DFT results

With PET-MAD-S 1.6 (machine-learned potential), we obtain for As3 S4 Sb1 Te2 (Cm) a unit cell volume of 635.7 Å³ and a number of atoms in the cell of 20. Calculations on Al3 As6 Ga2 In1 (P3m1) with hybrid DFT (HSE06) yield a unit cell volume (Z = 1) of 284.5 Å³.